We ran r2SCAN with spin–orbit coupling on Fe4NbZr [F-43m] and found that its orbital moments (spins along a, Zr) is -0.011 μB, its orbital moments (spins along a, Nb) is -0.010 μB and its orbital moments (spins along a, Fe) is 0.040 μB. When RuSrPF [P4/nmm] is calculated with r2SCAN, the absorption of a small sphere in water (400 to 700 nm) is 15 μm²/μm³ and the absorption of a small sphere in water (700 to 1350 nm) is 3.4 μm²/μm³. We ran r2SCAN on ordered Cd0.5Mg0.5Se0.25Te0.75 [P3m1] (+3% shear strain between [1-100] and [11-20]) and found that its lowest optical phonon at the zone centre (negative if imaginary) is 24.48 cm⁻¹, its mean electronic relative permittivity is 5.866 and its long-wavelength refractive index (mean over directions) is 2.422. We ran r2SCAN on SnCuNi2 [P4/mmm] and found that its elastic constant C13 is 141.9 GPa, its elastic constant C33 is 225.2 GPa, its elastic constant C44 is 87.72 GPa, its Poisson's ratio (Hill average) is 0.323, its longitudinal speed of sound in a polycrystal is 5.181 km/s and its transverse speed of sound in a polycrystal is 2.648 km/s. We ran LDA (VWN) on Se-site P (site 2 of 2) in Zr3S3Se2Te [P3m1] (25% P) and found that its density of states within about 0.4 eV of the Fermi level is 0.250 states/eV per atom. We ran r2SCAN+rVV10 on C7H10CuO10 [P-1] and found that its formation energy is -0.81 eV/atom. We ran r2SCAN on InHf3CN [P-3m1] and found that its interband ε2 (3 eV) is 14 and its interband ε2 (5 eV) is 7.8. When Ni2ZnAgF8 [C2/m] (at 300 K) is calculated with r2SCAN+U, the frequency below which heat is carried in 100 nm grains (50%) is 83 cm-1 and the frequency below which heat is carried in 100 nm grains (90%) is 213 cm-1. We ran r2SCAN on Pt5Hf3 [P4/mmm] and found that its computed band gap is 0.00 eV. When Cu2HgSiS4 [Pmn21] is calculated with r2SCAN, the Frohlich coupling (hole) is 1.1 and the Frohlich coupling (electron) is 0.52. We ran r2SCAN on Tm3DyO6 [Ia-3] (remark: 4f levels left out) and found that its computed band gap is 4.64 eV. When GaHf2Sb3 [P-4m2] is calculated with r2SCAN, with independent particles, the film's extinction coefficient k at 365 nm is 2.76 and the film's refractive index n at 365 nm is 3.64. We ran r2SCAN on MnAc2SbS6 [P21/c] and found that its electrons per atom (filled shells, Mn 3d) is 5.3, its band centre from the Fermi level (filled shells, Mn 3d) is -3.02 eV, its electrons per atom (filled shells, Ac 6d) is 1.7, its electrons per atom (filled shells, Ac 5f) is 0.4, its band centre from the Fermi level (filled shells, Ac 5f) is -2.56 eV and its electrons per atom (filled shells, Sb 5s) is 1.7. When P212121 BaGeO3(001)/Pmc21 InGaN2(110) [wurtzite (10-10)] is calculated with r2SCAN+rVV10, the work of separation is 1.47 J/m², the shortest distance across is 1.98 Å and the interface dipole is -1.79 eV. When ordered NbReS3.5Te0.5 [Pm] is calculated with r2SCAN+D3(BJ), the formation energy is -0.98 eV/atom. We ran PET-OMat-S (machine-learned potential) on MnMoAs [P4/nmm] (+3% uniaxial strain along [100], other dimensions held) and found that its energy relative to the unstrained cell is 5.141 meV/atom and its uniaxial stress, positive in tension is 3.512 GPa. When Ni2GdSi2 [I4/mmm] is calculated with r2SCAN, the states at the Fermi level per eV per atom of its element (Gd 5d) is 0.70, the states at the Fermi level per eV per atom of its element (Gd 4f) is 0.032, the states at the Fermi level per eV per atom of its element (Ni 3d) is 0.76 and the states at the Fermi level per eV per atom of its element (Si 3p) is 0.35. We ran r2SCAN+rVV10 on In(SH)Se [Cmc21] and found that its electron mass within layers is 0.35 m_e, its electron density of states mass is 0.44 m_e, its effective density of conduction states at 300 K is 7.2e+18 per cm³, its distance to the next conduction band is 0.05 eV, its hole mass is 0.65 m_e and its hole mass within layers is 0.44 m_e. When IrPdSrO6 [P-31c] is calculated with r2SCAN, the energy above hull is 0.0 meV/atom, the cohesive energy is 4.60 eV/atom, the density is 6.38 g/cm³ and the formation energy with spin-orbit coupling is -1.271 eV/atom. When Be-site Li in chalcopyrite SnBeAs2 [I-42d] (in the growth that favours it most) is calculated with r2SCAN with HSE06 band edges, the formation energy with Fermi level in mid gap is 0.43 eV. We ran LAK on PbKSb [P63mc] and found that its computed smallest direct gap is 0.781 eV. When AsP5 [Cm] is calculated with rev-vdW-DF2, the lowest optical phonon at the zone centre (negative if imaginary) is 87.19 cm⁻¹, the mean lattice thermal conductivity at 300 K is 14.06 W/(m K) and the mean lattice thermal conductivity at 300 K with a single isotope of each element is 14.06 W/(m K). We ran r2SCAN on Hg2K3Cl2F5 [I4/mmm] and found that its volume is 20.9 Å³/atom. In the lab, WS2 (hexagonal, P63/mmc) shows a formation enthalpy of -259.4 kJ/mol (298 K). When WS2 [R-3m] is calculated with r2SCAN-L (remark: doubtful: it includes the strain energy of another functional's geometry), the formation energy is -0.61 eV/atom.